Computed values

Q: What does DFT (r2SCAN) give for Pd2RhScSn3Y2 [Amm2]?
A: The field gradient Vzz (Y) is -0.84 ×10²¹ V/m², the field gradient's asymmetry (Y) is 0.44, the field gradient Vzz (Sc) is 0.64 ×10²¹ V/m², the field gradient's asymmetry (Sc) is 0.37, the quadrupole coupling size (Sc) is 3.42 MHz and the highest NQR line (Sc) is 0.723 MHz.